Simulation summary

According to r²SCAN+rVV10, tantalum diboride (0001) (P6/mmm) grown on RuGa2 (001) (Fddd) has a shortest distance across of 2.54 Å and an interface dipole of 0.57 eV.
According to r²SCAN+rVV10, barium titanate (100) (Amm2) grown on zinc telluride (100) (F-43m) has a shortest distance across of 3.24 Å.
At the r²SCAN+rVV10 level, TbHg (111) (Pm-3m) grown on gallium germanium telluride (0001) (R-3m) shows a shortest distance across of 2.96 Å and an interface dipole of -1.87 eV.
According to r²SCAN+rVV10, I4/mmm TiAl3(001) on Fd-3m Si(100) has a shortest distance across of 2.56 Å and an interface dipole of -0.48 eV.
At the r²SCAN+rVV10 level, MnIr (112) (P4/mmm) grown on lithium bromide (100) (Fm-3m), fit 3 shows a shortest distance across of 2.60 Å and an interface dipole of 0.665 eV.
At the r²SCAN+rVV10 level, tungsten mononitride (10-12) (P-6m2) grown on HfSiS (001) (P4/nmm) shows a shortest distance across of 2.35 Å.
According to r²SCAN+rVV10, Co2FeAl (111) (Fm-3m) grown on carbon (111) (Fd-3m), fit 2 has a shortest distance across of 1.87 Å.
According to r²SCAN+rVV10, Ag3Sn (001) (Pmmn) grown on Sm2O2Se (01-11) (P-3m1) has a shortest distance across of 2.31 Å and an interface dipole of 0.52 eV.